DFT results

- tetragonal HfZnBi [#139]: PET-OMat-S (machine-learned potential) minimum optical phonon frequency ω_min at the Γ point (imaginary modes negative) 57.34 cm-1
- triclinic Mg2SnPbPAs3 [#1]: GGA-PBEsol minimum optical phonon frequency ω_min at the Γ point (imaginary modes negative) 51.34 cm-1
- tetragonal VMo7 [#123]: SevenNet-0 (machine-learned potential) minimum optical phonon frequency ω_min at the Γ point (imaginary modes negative) -59.38 cm-1
- rhombohedral ordered Mg0.2Cd0.8Se0.4Te0.6 [#160]: vdW-DF2 minimum optical phonon frequency ω_min at the Γ point (imaginary modes negative) 22.24 cm-1
- orthorhombic IrNiSi2 [#26]: HSE minimum optical phonon frequency ω_min at the Γ point (imaginary modes negative) 123.8 cm-1
- hexagonal Zr2VC [#187]: GGA-PBEsol minimum optical phonon frequency ω_min at the Γ point (imaginary modes negative) -98.69 cm-1
- monoclinic Sr6SSe3Te2 [#12]: PET-OMAD-S (machine-learned potential) minimum optical phonon frequency ω_min at the Γ point (imaginary modes negative) 48.82 cm-1, mean phonon thermal conductivity κ_ph at a temperature of 300 K 3.791 W/(m K), average lattice thermal conductivity of the isotopically pure crystal at 300 K 3.840 W/(m K)
- tetragonal MgLaAg2Al [#119]: HSE minimum optical phonon frequency ω_min at the Γ point (imaginary modes negative) 80.03 cm-1
- rhombohedral Au2CuSn [#160]: GGA-PBEsol minimum optical phonon frequency ω_min at the Γ point (imaginary modes negative) 81.72 cm-1
- rhombohedral Ga3B2P3Sb2 [#160], (0001) biaxial strain, ε_∥ = +1%, ε_⊥ = 0: PET-OMAD-S (machine-learned potential) minimum optical phonon frequency ω_min at the Γ point (imaginary modes negative) 36.84 cm-1
- MoAs2 [C2/m], -0.8% biaxial strain in the (001) plane: PET-MAD-S 1.6 (machine-learned potential) minimum optical phonon frequency ω_min at the Γ point (imaginary modes negative) 140.1 cm-1
- rhombohedral InGaO3 [#155]: GGA-PBEsol minimum optical phonon frequency ω_min at the Γ point (imaginary modes negative) 128.9 cm-1, mean phonon thermal conductivity κ_ph at a temperature of 300 K 8.673 W/(m K), lattice contribution to the thermal conductivity normal to the c axis at 300 K 8.916 W/(m K), c-axis phonon thermal conductivity κ_ph at T = 300 K 8.188 W/(m K), average lattice thermal conductivity of the isotopically pure crystal at 300 K 8.694 W/(m K)